Calculated properties

| compound | space group | functional | result |
|---|---|---|---|
| Ac2HgPuO8 | P2/m | r2SCAN meta-GGA | electron band mass 24.00 m_0 |
| Mg3TeO6 | P21/c | r2SCAN meta-GGA | electron effective mass at 6° from the normal to the bc plane 0.43 m_0; effective mass of electrons at an angle of 6° to the crystallographic c axis 0.45 m_0; electron effective mass along the b axis 0.49 m_0 |